{"formula": "TbAcNi2Si4", "sg": "#38", "xc": "DFT-r2SCAN", "remark": "4f moments left out", "total spin moment per formula unit [μB]": 0.00}
{"formula": "Re4Fe2PtPd3", "sg": "P4mm", "xc": "vdW-DF-cx", "remark": "another spin order may be lower", "net magnetic moment [μB per formula unit]": 3.49}
{"formula": "Hf2ZnSb3", "sg": "P-4m2", "xc": "DFT-r2SCAN", "total magnetic moment [μB per formula unit]": 0.00}
{"formula": "TlBiHgTe3", "sg": "#63", "xc": "r2SCAN+rVV10", "magnetic moment [μB per formula unit]": 0.00}
{"formula": "Fe6AlGe", "sg": "P4/mmm", "xc": "LDA (VWN)", "total spin moment [μB/formula unit]": 13.20}
{"formula": "rock-salt AmN", "xc": "DFT-r2SCAN", "total spin moment per formula unit [μB]": 6.0}
{"formula": "Ca24IrSb7(BO3)8", "sg": "P-3m1", "xc": "r2SCANh", "total magnetic moment [μB per formula unit]": 0.00}
{"formula": "LaCrO2S", "sg": "P4/mmm", "xc": "DFT-PBE", "remark": "not the ground state", "magnetic moment per formula unit [μB]": 2.97}